Calculated properties

r²SCAN run on beta-cristobalite SiO2 (I-42d) (remark: doubtful: it includes the strain energy of another functional's geometry) finished: energy per atom referenced to the P3121 structure = 5.06 meV per atom